Formula	Space group	Method	avg. on-site spring constant k of Ba [N/m]	avg. on-site spring constant k of In [N/m]	avg. on-site spring constant k of Ru [N/m]	avg. on-site spring constant k of Ir [N/m]	avg. on-site spring constant k of O [N/m]
Ba3InRuIrO9	P6_3mc, hexagonal	DFT-r2SCAN	82	269	536	607	164